We ran revPBE on zinc-blende BeS (at 12 GPa) and found that its calculated direct band gap is 5.681 eV.